Computed values

Task: estimate the r²SCAN+rVV10 result for KMo4C14S8 (space group P3).
Answer: sliding barrier ΔE_slide 0.05 meV Å⁻² and interlayer slip barrier (harder-to-shear interface if there are two) 0.05 meV Å⁻²

Task: estimate the r²SCAN+U+rVV10 result for MnCrSeO6 (space group P21212).
Answer: sliding barrier ΔE_slide 15.78 meV Å⁻² and interlayer slip barrier (harder-to-shear interface if there are two) 15.78 meV Å⁻²

Task: estimate the r²SCAN+rVV10 result for Ta2CS2 (tantalum carbosulfide) (space group P63mc).
Answer: sliding barrier ΔE_slide 1.63 meV Å⁻² and interlayer slip barrier (harder-to-shear interface if there are two) 1.63 meV Å⁻²

Task: estimate the r²SCAN+rVV10 result for CrHfTe4 (space group P2/m).
Answer: sliding barrier ΔE_slide 2.93 meV Å⁻² and interlayer slip barrier (harder-to-shear interface if there are two) 2.93 meV Å⁻²

Q: What does r²SCAN+rVV10 give for Na3C7H2 (space group P321)?
A: The sliding barrier ΔE_slide is 0.15 meV Å⁻² and the interlayer slip barrier (harder-to-shear interface if there are two) is 0.15 meV Å⁻².

Task: estimate the r²SCAN+D4 result for Lu2GeI2 (space group R-3m).
Answer: sliding barrier ΔE_slide 0.84 meV Å⁻² and interlayer slip barrier (harder-to-shear interface if there are two) 0.84 meV Å⁻²

Q: What does vdW-DF-cx give for Bi2SeS3 (space group Cmc21)?
A: The sliding barrier ΔE_slide is 3.46 meV Å⁻².

Task: estimate the r²SCAN+D4 result for TiGeTe4 (space group Cmc21).
Answer: sliding barrier ΔE_slide 4.57 meV Å⁻² and interlayer slip barrier (harder-to-shear interface if there are two) 4.57 meV Å⁻²

Q: What does rev-vdW-DF2 give for BiSe2 (bismuth diselenide) (space group C2/m)?
A: The sliding barrier ΔE_slide is 3.11 meV Å⁻².

Task: estimate the r²SCAN+rVV10 result for Nb2CSe2 (space group R-3m).
Answer: sliding barrier ΔE_slide 2.86 meV Å⁻² and interlayer slip barrier (harder-to-shear interface if there are two) 2.86 meV Å⁻²

Task: estimate the r²SCAN+rVV10 result for Li2ReBr6 (space group R-3).
Answer: sliding barrier ΔE_slide 1.26 meV Å⁻² and interlayer slip barrier (harder-to-shear interface if there are two) 1.26 meV Å⁻²

Task: estimate the r²SCAN+rVV10 result for GdB (space group R-3m).
Answer: sliding barrier ΔE_slide 1.03 meV Å⁻² and interlayer slip barrier (harder-to-shear interface if there are two) 1.03 meV Å⁻²

Q: What does r²SCAN+rVV10 give for CaAu(BF4)F6 (space group R-3)?
A: The sliding barrier ΔE_slide is 1.17 meV Å⁻² and the interlayer slip barrier (harder-to-shear interface if there are two) is 1.17 meV Å⁻².

Q: What does r²SCAN+rVV10 give for NdHBr2 (space group P63/mmc)?
A: The sliding barrier ΔE_slide is 1.17 meV Å⁻² and the interlayer slip barrier (harder-to-shear interface if there are two) is 1.17 meV Å⁻².

Task: estimate the r²SCAN+rVV10 result for BHS (space group R3m).
Answer: sliding barrier ΔE_slide 1.05 meV Å⁻²

Task: estimate the r²SCAN+rVV10 result for Ir2VTe2 (space group Pbam).
Answer: sliding barrier ΔE_slide 1.07 meV Å⁻² and interlayer slip barrier (harder-to-shear interface if there are two) 1.07 meV Å⁻²